{"formula": "orthorhombic CaMgGe2", "sg": "Cmcm", "xc": "r2SCAN meta-GGA", "cell volume V [Å³]": 360.3, "number of formula units Z": 4}
{"formula": "Pb3Bi2Si3O12", "sg": "P21", "xc": "r2SCAN meta-GGA", "cell volume V (Z = 2) [Å³]": 598.4, "volume per atom [Å³]": 14.96}
{"formula": "tetragonal Ca4NdO5", "sg": "I4/m", "xc": "r2SCAN meta-GGA", "cell volume V [Å³]": 285.2, "number of formula units Z": 2}
{"formula": "tetragonal K2Zn2O(SO4)2", "sg": "I4", "xc": "r²SCAN+rVV10", "cell volume V [Å³]": 927.0, "number of formula units Z": 4, "volume per atom [Å³]": 15.45}
{"formula": "InAl3P2As2", "sg": "R3m", "xc": "r2SCAN meta-GGA", "cell volume V (hexagonal axes) [Å³]": 551.0, "number of atoms in the cell": 24}
{"formula": "Sr3MgGeP4", "sg": "P21/c", "xc": "r2SCAN meta-GGA", "cell volume V [Å³]": 1872, "number of formula units Z": 8}
{"formula": "orthorhombic CdSn2O5", "sg": "Cmcm", "xc": "HSE06 hybrid DFT", "cell volume V [Å³]": 447.7, "number of atoms in the cell": 32}
{"formula": "MoTe2", "sg": "P-6m2", "xc": "rVV10", "cell volume V (Z = 4) [Å³]": 321.7}